## Fe-Pt-Ga compound FePt<sub>4</sub>Ga<sub>2</sub> (Ibam)
r2SCAN results
conventional cell volume: 419.2 Å³
number of formula units Z: 4
volume per atom: 14.97 Å³

## Be-Ta compound BeTa<sub>2</sub> (I4/mcm)
MACE-MPA-0 (machine-learned potential) results
conventional cell volume (12 atoms): 178.3 Å³

## K<sub>4</sub>HgP<sub>2</sub> (potassium mercury phosphide) (R-3m)
PBE results
conventional cell volume (hexagonal axes, Z = 3): 768.6 Å³

## PbWO3 (Pm-3m)
PET-OMAD-S (machine-learned potential) results
conventional cell volume: 63.46 Å³
number of atoms in the cell: 5

## Nb-Mo compound NbMo<sub>2</sub> (Fmmm)
vdW-DF-cx results
conventional cell volume: 193.4 Å³
number of formula units Z: 4

## Au5NiBi (P4/mmm)
HISS results
conventional cell volume (7 atoms): 134.6 Å³

## K<sub>3</sub>V<sub>3</sub>O<sub>8</sub> (potassium vanadium oxide) (P-3m1)
r2SCAN+U results
conventional cell volume: 203.3 Å³
number of formula units Z: 1

## SrS<sub>2</sub> (strontium sulfide) (Immm)
PBEsol results
conventional cell volume (6 atoms): 153.8 Å³
volume per atom: 25.63 Å³

## GaTaO<sub>4</sub> (gallium tantalum oxide) (F-43m)
TM results
conventional cell volume: 609.3 Å³
number of atoms in the cell: 24
volume per atom: 25.39 Å³

## X2-Y<sub>2</sub>SiO<sub>5</sub> (C2/c)
PBE0 results
conventional cell volume (64 atoms): 860.2 Å³

## Rb4IBr3 (Pm-3m)
PBEsol results
conventional cell volume: 339.5 Å³
number of formula units Z: 1

## Au<sub>3</sub>Ba<sub>6</sub>SbAs<sub>2</sub> (Immm)
optB88-vdW results
conventional cell volume (Z = 2): 810.8 Å³

## AsS2 (C2/m)
rVV10 results
conventional cell volume (Z = 4): 262.1 Å³

## Li2SiTeO6 (R3)
mBEEF results
conventional cell volume (hexagonal axes): 295.5 Å³
number of formula units Z: 3

## Lu<sub>2</sub>Co<sub>2</sub>Cl (lutetium cobalt chloride) (P6<sub>3</sub>/mmc)
PBEsol results
conventional cell volume: 189.7 Å³
number of atoms in the cell: 10

## BaCa4O5 (C2/m)
r2SCAN results
conventional cell volume: 305.7 Å³
number of formula units Z: 2
volume per atom: 15.28 Å³